r2SCAN gives a Li_Cu center in CuGaZr [#62] (site fraction 1/8) a substitution energy of 0.47 eV.

HSE06 gives CuAu-ordered In0.5Ga0.5P [#115] a calculated band gap of 1.82 eV. Measurements on In0.5Ga0.5P (alloy, F-43m) find a band gap of 1.9 eV (298 K, direct, disordered, lattice-matched to GaAs, spectroscopic ellipsometry).

HSE06 with r²SCAN's spin-orbit shift gives CdBr2 on PdSe2 a calculated band gap of the bottom layer of 2.25 eV and a calculated band gap of the top layer of 4.38 eV.

r²SCAN+rVV10 gives La4P2TeS [P2/m] an abs. cross section per particle volume (small sphere in water, 400–700 nm) of 8.3 μm²/μm³ and an abs. cross section per particle volume (small sphere in water, 700–1350 nm) of 21 μm²/μm³.

LDA predicts that AgCu2Ni [#10] has a formation energy from the elements of 0.17 eV/atom.

r²SCAN+rVV10 predicts that a W_Cr center in scheelite-type CrO4Sr (site fraction 1/4) has a substitution energy of -1.89 eV.

r²SCAN shifted to the HSE06 gap gives N2NaV [#122] a no(589 nm) of 3.17 and a refractive index for 589 nm light polarised parallel to the c-axis of 3.38.

r2SCAN predicts that SrPd2Zn9 [I41/amd] has an atomic volume of 16.2 Å³ per atom.

r²SCAN and r²SCAN+rVV10 predicts that CrO3 [#40] has a largest electro-optic tensor element rij of 3.16 pm/V, a maximum n³r of 27.5 pm/V and a maximum electro-optic figure of merit n³r/ε (ε along the field) of 3.18 pm/V.

r2SCAN predicts that AsBaGaIr2 [#107] has an atomic volume of 21.3 Å³ per atom.

LDA predicts that GaInSe2Te2Zn [#5] has a calculated band gap of 0.60 eV.

r2SCAN predicts that Hf2VN4 [Fd-3m] has a mass density of 9.17 g/cm^3, an energy above the convex hull of competing phases of 222 meV/atom, a cohesive energy of 6.64 eV/atom and a N(EF) of 0.34 per eV per atom.

r2SCAN predicts that monoclinic Nb2O6Sr has a phonon contribution to the Helmholtz free energy (T = 50 K) of 67 meV/atom, a phonon contribution to the Helmholtz free energy (T = 100 K) of 65 meV/atom, a phonon contribution to the Helmholtz free energy (T = 200 K) of 56 meV/atom, a phonon contribution to the Helmholtz free energy (T = 298 K) of 40 meV/atom, a phonon contribution to the Helmholtz free energy (T = 600 K) of -47 meV/atom and a phonon contribution to the Helmholtz free energy (T = 1000 K) of -216 meV/atom.

r²SCAN+U gives a Mg3O4V(201) slab [#65] (outermost layer Mg3O4V, subsurface Mg3O4V, from the bulk band edges) a conduction band minimum below the vacuum level of -0.13 eV.

r²SCAN with spin–orbit coupling gives electrons in the conduction band of Lu2O4Sr [#63] a Seebeck coefficient (1e+18 cm⁻³ doping, 900 K) of -591 μV/K, a Seebeck coefficient (1e+19 cm⁻³ doping, 900 K) of -394 μV/K, a Seebeck coefficient (1e+20 cm⁻³ doping, 900 K) of -204 μV/K and a Seebeck coefficient (1e+21 cm⁻³ doping, 900 K) of -64 μV/K.

r²SCAN+U predicts that Cr4WF12 [I4/mmm] has an incompressibility of 62 GPa.